Calculated properties

Task: estimate the r²SCAN+rVV10 result for SiH3F (P21/c).
Answer: field gradient Vzz (Si) 7.90 ×10²¹ V/m², field gradient's asymmetry (Si) 0.07, field gradient Vzz (F) 11.6 ×10²¹ V/m² and field gradient's asymmetry (F) 0.05

Q: What does DFT-r2SCAN give for AgSbF4 (I41md)?
A: The field gradient Vzz (Ag) is 8.51 ×10²¹ V/m², the field gradient's asymmetry (Ag) is 0.69, the field gradient Vzz (Sb) is -32.6 ×10²¹ V/m², the field gradient's asymmetry (Sb) is 0.46, the quadrupole coupling size (Sb) is 428 MHz and the highest NQR line (Sb) is 124 MHz.

Q: What does DFT-r2SCAN give for La$_6$Ru$_2$Ag (No. 12)?
A: The field gradient Vzz (Ru) is 21.6 ×10²¹ V/m², the field gradient's asymmetry (Ru) is 0.04, the quadrupole coupling size (Ru) is 240 MHz, the highest NQR line (Ru) is 71.9 MHz, the field gradient Vzz (Ag) is 5.82 ×10²¹ V/m² and the field gradient's asymmetry (Ag) is 0.98.

Q: What does DFT-r2SCAN give for Sc$_6$PtSb$_2$ (No. 189)?
A: The field gradient Vzz (Sb) is -0.48 ×10²¹ V/m² and the field gradient's asymmetry (Sb) is 0.00.

Task: estimate the DFT-r2SCAN result for FePd$_3$Pt$_4$ (No. 12).
Answer: field gradient Vzz (Fe) 4.29 ×10²¹ V/m²

Q: What does DFT-r2SCAN give for Na2AgPdCl6 (P1)?
A: The field gradient Vzz (Ag) is -4.92 ×10²¹ V/m² and the field gradient's asymmetry (Ag) is 0.21.

Q: What does DFT-r2SCAN give for YCr6S8 (R-3)?
A: The field gradient Vzz (Y) is -10.3 ×10²¹ V/m², the field gradient's asymmetry (Y) is 0.11, the field gradient Vzz (Cr) is -2.82 ×10²¹ V/m², the field gradient's asymmetry (Cr) is 0.14, the quadrupole coupling size (Cr) is 10.2 MHz and the highest NQR line (Cr) is 5.12 MHz.

Q: What does r²SCAN+rVV10 give for SnTeS$_4$ (No. 10)?
A: The field gradient Vzz (Sn) is 1.22 ×10²¹ V/m², the field gradient's asymmetry (Sn) is 0.39, the field gradient Vzz (Te) is 2.04 ×10²¹ V/m² and the field gradient's asymmetry (Te) is 0.95.

Q: What does r²SCAN+U give for Ag$_7$CoF$_{12}$ (No. 2)?
A: The field gradient Vzz (Co) is 19.3 ×10²¹ V/m², the field gradient's asymmetry (Co) is 0.36, the quadrupole coupling size (Co) is 196 MHz and the highest NQR line (Co) is 41.5 MHz.

Task: estimate the r²SCAN+U result for NiAsO$_2$ (No. 166).
Answer: field gradient Vzz (Ni) 0.61 ×10²¹ V/m², field gradient's asymmetry (Ni) 0.00, quadrupole coupling size (Ni) 2.37 MHz, highest NQR line (Ni) 1.19 MHz, field gradient Vzz (As) 0.38 ×10²¹ V/m² and field gradient's asymmetry (As) 0.00

Task: estimate the r²SCAN+U result for MgMnFeO4 (P4122).
Answer: field gradient Vzz (Mg) -0.25 ×10²¹ V/m², field gradient's asymmetry (Mg) 0.54, quadrupole coupling size (Mg) 1.22 MHz, highest NQR line (Mg) 0.348 MHz, field gradient Vzz (Mn) -4.08 ×10²¹ V/m² and field gradient's asymmetry (Mn) 0.51

Task: estimate the DFT-r2SCAN result for CrRu$_6$Ir$_2$ (No. 12).
Answer: field gradient Vzz (Cr) -1.47 ×10²¹ V/m², field gradient's asymmetry (Cr) 0.55, quadrupole coupling size (Cr) 5.35 MHz and highest NQR line (Cr) 2.80 MHz

Q: What does r²SCAN+rVV10 give for Cd3Ga2Cl8 (C2/m)?
A: The field gradient Vzz (Ga) is -1.21 ×10²¹ V/m², the field gradient's asymmetry (Ga) is 0.52, the quadrupole coupling size (Ga) is 4.99 MHz and the highest NQR line (Ga) is 2.61 MHz.

Q: What does r²SCAN+rVV10 give for Ba$_2$PaScAs$_4$ (No. 10)?
A: The field gradient Vzz (Sc) is 0.46 ×10²¹ V/m², the field gradient's asymmetry (Sc) is 0.42, the quadrupole coupling size (Sc) is 2.44 MHz and the highest NQR line (Sc) is 0.515 MHz.

Q: What does r²SCAN+rVV10 give for CsPrZnTe$_3$ (No. 63)?
A: The field gradient Vzz (Cs) is 2.15 ×10²¹ V/m², the field gradient's asymmetry (Cs) is 0.78, the quadrupole coupling size (Cs) is 0.178 MHz, the highest NQR line (Cs) is 0.036 MHz, the field gradient Vzz (Zn) is -3.12 ×10²¹ V/m² and the field gradient's asymmetry (Zn) is 0.45.

Task: estimate the DFT-r2SCAN result for PuRuAsH$_2$ (No. 63).
Answer: field gradient Vzz (Ru) -9.75 ×10²¹ V/m², field gradient's asymmetry (Ru) 0.97, quadrupole coupling size (Ru) 108 MHz, highest NQR line (Ru) 28.8 MHz, field gradient Vzz (As) -8.77 ×10²¹ V/m² and field gradient's asymmetry (As) 0.88

Q: What does DFT-r2SCAN give for Sc$_5$TiIn$_2$ (No. 38)?
A: The field gradient Vzz (Ti) is 0.87 ×10²¹ V/m², the field gradient's asymmetry (Ti) is 0.31, the quadrupole coupling size (Ti) is 5.19 MHz and the highest NQR line (Ti) is 1.10 MHz.

Task: estimate the DFT-r2SCAN result for Ca$_3$SF$_3$ (No. 148).
Answer: field gradient Vzz (Ca) 1.28 ×10²¹ V/m², field gradient's asymmetry (Ca) 0.21, quadrupole coupling size (Ca) 1.26 MHz, highest NQR line (Ca) 0.268 MHz, field gradient Vzz (S) 0.84 ×10²¹ V/m² and field gradient's asymmetry (S) 0.00

Q: What does DFT-r2SCAN give for SrRhIr (No. 74)?
A: The field gradient Vzz (Sr) is -1.33 ×10²¹ V/m², the field gradient's asymmetry (Sr) is 0.58, the quadrupole coupling size (Sr) is 9.82 MHz, the highest NQR line (Sr) is 1.59 MHz and the field gradient's asymmetry (Rh) is 0.37.

Task: estimate the DFT-r2SCAN result for NdNiGe$_3$ (No. 65).
Answer: field gradient Vzz (Ni) -4.01 ×10²¹ V/m², field gradient's asymmetry (Ni) 0.05, quadrupole coupling size (Ni) 15.7 MHz and highest NQR line (Ni) 7.85 MHz

Task: estimate the r²SCAN+rVV10 result for C9H7NaO7 (P-1).
Answer: field gradient Vzz (Na) -0.66 ×10²¹ V/m², field gradient's asymmetry (Na) 0.51, quadrupole coupling size (Na) 1.66 MHz and highest NQR line (Na) 0.866 MHz

Q: What does DFT-r2SCAN give for CaCo3B2 (P6/mmm)?
A: The field gradient Vzz (Ca) is 8.13 ×10²¹ V/m², the field gradient's asymmetry (Ca) is 0.00, the quadrupole coupling size (Ca) is 8.02 MHz, the highest NQR line (Ca) is 1.72 MHz, the field gradient Vzz (Co) is -2.93 ×10²¹ V/m² and the field gradient's asymmetry (Co) is 0.60.

Q: What does DFT-r2SCAN give for Sc$_4$C$_2$TeSe (No. 187)?
A: The field gradient Vzz (C) is 0.28 ×10²¹ V/m², the field gradient's asymmetry (C) is 0.00, the field gradient Vzz (Te) is 3.57 ×10²¹ V/m², the field gradient's asymmetry (Te) is 0.00, the field gradient Vzz (Se) is 4.99 ×10²¹ V/m² and the field gradient's asymmetry (Se) is 0.00.

Task: estimate the r²SCAN+rVV10 result for AgC$_6$F$_5$ (No. 63).
Answer: field gradient Vzz (Ag) -24.2 ×10²¹ V/m² and field gradient's asymmetry (Ag) 0.01

Task: estimate the r²SCAN+rVV10 result for Cs2TiI5Br (I4mm).
Answer: field gradient Vzz (Cs) 1.20 ×10²¹ V/m², field gradient's asymmetry (Cs) 0.13, quadrupole coupling size (Cs) 0.100 MHz, highest NQR line (Cs) 0.021 MHz, field gradient Vzz (Ti) -1.16 ×10²¹ V/m² and field gradient's asymmetry (Ti) 0.00

Task: estimate the r²SCAN+rVV10 result for Ca$_4$P$_2$Se (No. 227).
Answer: field gradient Vzz (Se) 0.00 ×10²¹ V/m²

Task: estimate the DFT-r2SCAN result for Li$_3$Rh$_3$GeO$_8$ (No. 166).
Answer: field gradient Vzz (Li) 0.078 ×10²¹ V/m², field gradient's asymmetry (Li) 0.66, quadrupole coupling size (Li) 0.076 MHz, highest NQR line (Li) 0.041 MHz, field gradient Vzz (Rh) 2.64 ×10²¹ V/m² and field gradient's asymmetry (Rh) 0.82

Task: estimate the r²SCAN+U+rVV10 result for NiF$_3$ (No. 12).
Answer: field gradient Vzz (Ni) -10.9 ×10²¹ V/m², field gradient's asymmetry (Ni) 0.07, quadrupole coupling size (Ni) 42.5 MHz and highest NQR line (Ni) 21.3 MHz

Q: What does DFT-r2SCAN give for Pt$_2$AgZn$_6$ (No. 12)?
A: The field gradient Vzz (Ag) is 7.33 ×10²¹ V/m² and the field gradient's asymmetry (Ag) is 0.21.

Task: estimate the r²SCAN+U result for Ca$_4$FeO$_5$ (No. 12).
Answer: field gradient Vzz (Fe) 14.2 ×10²¹ V/m² and field gradient's asymmetry (Fe) 0.08

Task: estimate the DFT-r2SCAN result for Ta$_2$RhPt (No. 65).
Answer: field gradient Vzz (Rh) 2.55 ×10²¹ V/m²

Q: What does DFT-r2SCAN give for Ti$_8$Al$_2$C$_3$N$_3$ (No. 164)?
A: The field gradient Vzz (Al) is -4.22 ×10²¹ V/m², the field gradient's asymmetry (Al) is 0.00, the quadrupole coupling size (Al) is 15.0 MHz and the highest NQR line (Al) is 4.49 MHz.